DFT results

CoNi2CuAl4 (space group R-3m); r2SCAN; volume of the conventional unit cell (hexagonal axes, 24 atoms) 287.0 Å³
RbKS (space group Pnma, no. 62); HSE06; volume of the conventional unit cell 394.4 Å³; number of formula units Z 4; volume per atom 32.86 Å³